DFT results

BP doped to 10^18 cm⁻³ with beryllium, grown at 900 °C in 10^−1 bar of hydrogen with the anion chemical potential a fraction 0.5 of the way from the anion-poor to the anion-rich limit, and subsequently annealed at 700 °C by our DFT code (r2SCAN) => log10 of the holes per cm³ 17.82, acceptor level 0.0727 eV, log10 of the solubility per cm³ 18.62, supersaturation -0.224 eV
GaSe doped to 10^18.6 cm⁻³ with cadmium, grown at 900 °C in 10^−2 bar of hydrogen with the anion chemical potential a fraction 1 of the way from the anion-poor to the anion-rich limit, and subsequently annealed at 575 °C by VASP (PBEsol with hybrid band edges) => log10 of the holes per cm³ 16.83, acceptor level 0.177 eV, log10 of the solubility per cm³ 17.95, supersaturation 0.259 eV
scandium-doped 4H-SiC with a doping concentration of 10^16.7 cm⁻³, grown at 1550 °C, an anion share of 1 and a hydrogen pressure of 10^−1 bar by VASP (PBEsol) (remark: hydrogen from H2 or its compound with the anion, whichever gives it the lower chemical potential) => log10 of the holes per cm³ 15.65, acceptor level 0.286 eV, supersaturation 0.495 eV
GaAs:Zn (N_Zn = 10^18.1 cm⁻³, T_growth = 600 °C, anion share = 0.5) by VASP (PBEsol with hybrid band edges) => log10 of the holes per cm³ 18.04, log10 of the compensating charge per cm³ 13.02, supersaturation -0.477 eV